At the OFR2 level, Mn2SiTi (P4/mmm) shows a max. atomic moment of 1.18 Bohr magnetons, a saturation magnetisation μ_0M_s of 0.48 T, a modulus of the electron spin polarization P(E_F) of 92 % and an energy advantage of parallel spin alignment over the best alternative arrangement of 58 meV per magnetic atom.